Calculated properties

Sr4NTe2 (I4/mmm)
functional: r²SCAN+rVV10
unscreened free-electron (Drude) plasma energy: 2.56 eV
smallest principal Drude plasma energy ħω_p: 1.41 eV
lowest-energy plasmon: 1.65 eV
energy width of the transparent range above the plasmon: 0.00 eV
opaque-surface solar absorptance α<sub>sol</sub>: 70 %
visible light transmittance of a 10 nm film: 87 %

rhombohedral MgCr<sub>2</sub>SnO<sub>6</sub> (R3), same cell size and shape as MnCr<sub>2</sub>SnO<sub>6</sub>
functional: r²SCAN+rVV10
largest local magnetic moment (spin contribution): 2.613 Bohr magnetons